DFT results

Compound; Space group; Method; Result
MoRb2O2S2; C2/c, monoclinic; r2SCAN+rVV10; "Mo quadrupolar coupling magnitude 1.97 MHz; maximum molybdenum nuclear quadrupole resonance (NQR) frequency 0.521 MHz; principal EFG component Vzz at the O site -1.76 ×10²¹ V/m²; asymmetry parameter of the electric field gradient at O 0.06; O quadrupolar coupling magnitude 1.09 MHz; maximum oxygen nuclear quadrupole resonance (NQR) frequency 0.326 MHz"
lutetium manganese oxide (Lu2Mn2O7); Fd-3m, cubic; r2SCAN+U; "Mn quadrupolar coupling magnitude 22.6 MHz; maximum manganese nuclear quadrupole resonance (NQR) frequency 6.77 MHz"
GaNi2YSr2O7; Ima2, orthorhombic; r2SCAN+U; "Ga quadrupolar coupling magnitude 33.9 MHz; maximum gallium nuclear quadrupole resonance (NQR) frequency 17.2 MHz"
Ba2AsBr; R-3m; r2SCAN+rVV10; "As quadrupolar coupling magnitude 24.5 MHz; maximum arsenic nuclear quadrupole resonance (NQR) frequency 12.2 MHz; principal EFG component Vzz at the Br site -2.52 ×10²¹ V/m²; asymmetry parameter of the electric field gradient at Br 0.00; Br quadrupolar coupling magnitude 18.8 MHz; maximum bromine nuclear quadrupole resonance (NQR) frequency 9.39 MHz"
SrHAt; P4/nmm, tetragonal; r2SCAN+rVV10; "H quadrupolar coupling magnitude 0.0046 MHz; maximum hydrogen nuclear quadrupole resonance (NQR) frequency 0.0034 MHz; principal EFG component Vzz at the At site 0.092 ×10²¹ V/m²; asymmetry parameter of the electric field gradient at At 0.00"
MgPd2Al; P4/mmm; r2SCAN; "Pd quadrupolar coupling magnitude 18.3 MHz; maximum palladium nuclear quadrupole resonance (NQR) frequency 5.49 MHz; principal EFG component Vzz at the Al site -0.29 ×10²¹ V/m²; asymmetry parameter of the electric field gradient at Al 0.00; Al quadrupolar coupling magnitude 1.04 MHz; maximum aluminum nuclear quadrupole resonance (NQR) frequency 0.313 MHz"
Ti2CrPd9; P4/mmm; r2SCAN; "Cr quadrupolar coupling magnitude 4.40 MHz; maximum chromium nuclear quadrupole resonance (NQR) frequency 2.20 MHz"
Pd-Au-In compound Pd4Au3In; I4/mmm, tetragonal; r2SCAN; "In quadrupolar coupling magnitude 64.7 MHz; maximum indium nuclear quadrupole resonance (NQR) frequency 10.8 MHz"